Computed values

Ga2UCl6 [P21/c] was studied in r²SCAN+U, where its distance between the nearest uranium and chlorine atoms equals 2.61 angstrom and its distance between the nearest gallium and chlorine atoms equals 2.82 angstrom.

Within r²SCAN+rVV10, Mg3In2Se6 [R-3m] is found to have a heat of formation of -1.11 eV per atom.

Within r²SCAN with spin–orbit coupling, p-type transport in scheelite samarium vanadate is found to have a peak relaxation-time-normalized power factor at room temperature of 23 ×10¹⁰ W/(m K² s), a peak relaxation-time-normalized power factor at 600 K of 38 ×10¹⁰ W/(m K² s) and a peak relaxation-time-normalized power factor at 900 K of 42 ×10¹⁰ W/(m K² s).

Within r²SCAN+rVV10, tantalum trisulfide [C2/m] (at 300 K) is found to have a percentage ratio of third-order to harmonic forces under classical thermal sampling of 14, a Γ_4ph as a percentage of Γ_total for heat-carrying phonons of 4 and an off-diagonal contribution to lattice thermal conductivity in percent of 2.